First-principles data

LaCuMg2S4 (space group Cmcm, No. 63) / DFT (r2SCAN) (remark: has imaginary modes) / high-frequency dielectric constant: 6.56 / n: 2.56 / double refraction: 0.151 / reflectivity below the band gap: 0.192 / electronic part of the polarisability (αel): 24.0 Å³ per formula unit / maximum polar-mode LO frequency ωLO: 377 cm⁻¹
BiSbSe3 (space group Pnma) / r2SCAN and r2SCAN+rVV10 / high-frequency dielectric constant: 13.7 / lattice contribution to the permittivity ε_latt: 32.8 / n: 3.71 / double refraction: 0.753 / reflectivity below the band gap: 0.331 / electronic part of the polarisability (αel): 28.7 Å³ per formula unit
CsNi(CN)2Br (space group I4/mmm) / r2SCAN and HSE06 / high-frequency dielectric constant: 3.14 / n: 1.77 / double refraction: 0.007 / reflectivity below the band gap: 0.078 / electronic part of the polarisability (αel): 14.6 Å³ per formula unit / maximum polar-mode LO frequency ωLO: 2188 cm⁻¹
Na2Ti3O7 (space group P21/m, No. 11) / DFT (r2SCAN) / high-frequency dielectric constant: 4.18 / lattice contribution to the permittivity ε_latt: 21.6 / n: 2.04 / double refraction: 0.265 / reflectivity below the band gap: 0.118 / electronic part of the polarisability (αel): 17.8 Å³ per formula unit
CuBSe2 (space group Pna21, No. 33) / DFT (r2SCAN) / high-frequency dielectric constant: 8.64 / lattice contribution to the permittivity ε_latt: 0.93 / n: 2.94 / double refraction: 0.102 / reflectivity below the band gap: 0.242 / electronic part of the polarisability (αel): 11.6 Å³ per formula unit
β-TaON / DFT (r2SCAN) / high-frequency dielectric constant: 7.90 / lattice contribution to the permittivity ε_latt: 17.3 / n: 2.81 / double refraction: 0.281 / reflectivity below the band gap: 0.226 / electronic part of the polarisability (αel): 5.32 Å³ per formula unit
B1 PbSe / HSEsol / high-frequency dielectric constant: 18.1; vs observed: electronic permittivity 25.2 (298 K)
Tl3TiF6 (space group Immm, No. 71) / hybrid DFT (HSE06) / high-frequency dielectric constant: 2.92 / n: 1.71 / double refraction: 0.066 / reflectivity below the band gap: 0.068 / electronic part of the polarisability (αel): 18.3 Å³ per formula unit
α-CdCrO4 / DFT (r2SCAN) / high-frequency dielectric constant: 3.87 / lattice contribution to the permittivity ε_latt: 4.19 / n: 1.97 / double refraction: 0.152 / reflectivity below the band gap: 0.106 / electronic part of the polarisability (αel): 10.0 Å³ per formula unit
NdAsO4 (space group I41/a, No. 88) / DFT (r2SCAN) / high-frequency dielectric constant: 3.70 / lattice contribution to the permittivity ε_latt: 8.55 / n: 1.92 / double refraction: 0.027 / reflectivity below the band gap: 0.100 / electronic part of the polarisability (αel): 8.63 Å³ per formula unit
CsHoS2 (space group P63/mmc, No. 194) / hybrid DFT (HSE06) / high-frequency dielectric constant: 4.54 / n: 2.13 / double refraction: 0.098 / reflectivity below the band gap: 0.131 / electronic part of the polarisability (αel): 14.6 Å³ per formula unit
Zn3O(SO4)2 (space group Cmcm, No. 63) / hybrid DFT (HSE06) / high-frequency dielectric constant: 2.69 / n: 1.64 / double refraction: 0.019 / reflectivity below the band gap: 0.059 / electronic part of the polarisability (αel): 14.9 Å³ per formula unit
Li8GeO6 (space group P63cm, No. 185) / DFT (r2SCAN) / high-frequency dielectric constant: 2.76 / lattice contribution to the permittivity ε_latt: 4.42 / n: 1.66 / double refraction: 0.006 / reflectivity below the band gap: 0.062 / electronic part of the polarisability (αel): 12.2 Å³ per formula unit
ZnGe(SO4)3 (space group R3c, No. 161) / DFT (r2SCAN) / high-frequency dielectric constant: 2.67 / lattice contribution to the permittivity ε_latt: 4.27 / n: 1.63 / double refraction: 0.013 / reflectivity below the band gap: 0.058 / electronic part of the polarisability (αel): 18.1 Å³ per formula unit
BaAg2ZrS4 (space group I222, No. 23) / r2SCAN and r2SCAN+rVV10 / high-frequency dielectric constant: 6.52 / lattice contribution to the permittivity ε_latt: 6.20 / n: 2.55 / double refraction: 0.080 / reflectivity below the band gap: 0.191 / electronic part of the polarisability (αel): 30.6 Å³ per formula unit
TlYTe2 (space group R-3m, No. 166) / hybrid DFT (HSE06) / high-frequency dielectric constant: 8.56 / n: 2.93 / double refraction: 0.110 / reflectivity below the band gap: 0.241 / electronic part of the polarisability (αel): 23.3 Å³ per formula unit